compound	symmetry	case	method	remark	result
tetragonal Ni₃AgAl₄	P4/mmm	-	BEEF-vdW	-	density of states within about 0.4 eV of the Fermi level 0.351 states/eV per atom
YSc2Rh3	P4/mmm	neutral Rh vacancy (13-fold site), 24-atom cell	r²SCAN+SOC	-	density of states within about 0.4 eV of the Fermi level 0.482 states/eV per atom
Mn2Co3Ni3	P4mm	-	DFT (r2SCAN)	-	density of states within about 0.4 eV of the Fermi level 0.729 states/eV per atom; spin polarisation near the Fermi level -48.44 %; largest spin moment on one atom 3.610 μB
MAX-phase V₂GaC	-	Mo on the vanadium site (Mo_V), 1 in 16	DFT (r2SCAN)	-	density of states within about 0.4 eV of the Fermi level 0.561 states/eV per atom
rhombohedral NbAu₃	R-3m	-	HSEsol	doubtful: it relaxed to a cell whose proportions differ from the given one's by over 8%	density of states within about 0.4 eV of the Fermi level 0.986 states/eV per atom
CoPtSe4	-	sheet	DFT (PBEsol)	-	density of states within about 0.4 eV of the Fermi level 0.794 states/eV per atom
tetragonal MoRuAl	I4mm	Hg on the Al site (Hg_Al), 1 in 9	DFT (PBEsol)	-	density of states within about 0.4 eV of the Fermi level 0.543 states/eV per atom
V2Mn2FeAl	Cmcm	-	DFT (PBEsol)	-	density of states within about 0.4 eV of the Fermi level 1.195 states/eV per atom; spin polarisation near the Fermi level 25.93 %; shear modulus (Hill average) 88.89 GPa; Young's modulus (Hill average) 234.2 GPa; largest spin moment on one atom 1.469 μB; Poisson's ratio (Hill average) 0.318
tetragonal Ca₈As₅Se	I-4	Bi on the As site (Bi_As) (site 1 of 2), 1 in 10	DFT (r2SCAN)	-	density of states within about 0.4 eV of the Fermi level 0.411 states/eV per atom
rhombohedral CuGaSnSiO₆	R3	-	DFT (LDA)	-	density of states within about 0.4 eV of the Fermi level 0.442 states/eV per atom
trigonal TiMo₃S₂Se₆	P3m1	Bi on the Mo site (Bi_Mo) (site 2 of 3), 1 in 12	rVV10	-	density of states within about 0.4 eV of the Fermi level 0.327 states/eV per atom
tetragonal ordered Zr₀.₅Ti₀.₅Al₃	I4mm	1 + 1 superlattice	r²SCAN+rVV10	-	density of states within about 0.4 eV of the Fermi level 0.294 states/eV per atom
tetragonal Zr₂In₃	P4/m	-	DFT (r2SCAN)	-	density of states within about 0.4 eV of the Fermi level 0.464 states/eV per atom
orthorhombic SrLaPd₂As₂	Imm2	-	hybrid DFT (HSE06)	-	density of states within about 0.4 eV of the Fermi level 0.234 states/eV per atom
orthorhombic Pd₃InSn₂	Cmcm	-	hybrid DFT (HSE06)	-	density of states within about 0.4 eV of the Fermi level 0.386 states/eV per atom
orthorhombic Nb₅SnGe₂	Fmmm	W on the Nb site (W_Nb) (site 2 of 3), 1 in 20	r²SCAN+SOC	-	density of states within about 0.4 eV of the Fermi level 0.447 states/eV per atom
G-phase MnAl₁₂	-	Ru on the Mn site (Ru_Mn), 1 in 4	hybrid DFT (HSE06)	-	density of states within about 0.4 eV of the Fermi level 0.225 states/eV per atom
ZrVC	I-42d	-	DFT (PBEsol)	-	density of states within about 0.4 eV of the Fermi level 0.632 states/eV per atom
δ-Pd₂Al₃	-	Ta on the Al site (Ta_Al) (6-fold site), 1 in 27	r²SCAN+SOC	-	density of states within about 0.4 eV of the Fermi level 0.241 states/eV per atom
tetragonal Zr₂ScFe₂Cu	I4mm	-	DFT (LDA)	doubtful: the average over energy may be far from the value at the Fermi level itself, and can even change the other way	density of states within about 0.4 eV of the Fermi level 0.791 states/eV per atom
trigonal TaW₄MoN₆	P3m1	neutral W vacancy defect (v_W) (site 4 of 4), 48-atom cell	HISS	-	density of states within about 0.4 eV of the Fermi level 0.423 states/eV per atom
tetragonal NbAu₂Zn₃	P4/mmm	neutral N at an interstitial site (Nᵢ), 24-atom cell	hybrid DFT (HSE06)	-	density of states within about 0.4 eV of the Fermi level 0.320 states/eV per atom
tetragonal FePd₂Au	P4/mmm	spins parallel	DFT (PBEsol)	-	density of states within about 0.4 eV of the Fermi level 0.716 states/eV per atom; spin polarisation near the Fermi level -51.09 %; largest spin moment on one atom 2.988 μB
TlBi	P4/mmm	-	DFT (PBEsol)	-	density of states within about 0.4 eV of the Fermi level 0.505 states/eV per atom; highest zone-centre vibration of the computed cell 70.55 cm⁻¹
Ba2SrRu3O9	R-3m	at 6 GPa	rSCAN	-	density of states within about 0.4 eV of the Fermi level 0.579 states/eV per atom
cubic MgHfPtZn	F-43m	neutral Hf on the Mg site (Hf_Mg), 32-atom cell	r²SCAN+SOC	-	density of states within about 0.4 eV of the Fermi level 0.330 states/eV per atom
hexagonal MgCu₆Al	P-6m2	-	OFR2	-	density of states within about 0.4 eV of the Fermi level 0.298 states/eV per atom
orthorhombic NbMoSn₂S₈	Pmm2	Sb on the Sn site (Sb_Sn) (site 2 of 2), 1 in 4	rVV10	-	density of states within about 0.4 eV of the Fermi level 0.457 states/eV per atom
Cr2B	I4/mcm	Br substituting for B, 1 in 8	SG4	-	density of states within about 0.4 eV of the Fermi level 0.893 states/eV per atom
tetragonal LaNi₉In₂	P4/mbm	-	hybrid DFT (HSE06)	-	density of states within about 0.4 eV of the Fermi level 0.391 states/eV per atom; spin polarisation near the Fermi level -16.62 %; largest spin moment on one atom 0.946 μB
tetragonal PtPd₁₂In₃	P4/mmm	-	r²SCAN+D3(BJ)-ATM+SOC	-	density of states within about 0.4 eV of the Fermi level 0.856 states/eV per atom
rhombohedral Ti₂Pt₃Zn₂	R-3m	-	mBEEF	-	density of states within about 0.4 eV of the Fermi level 0.495 states/eV per atom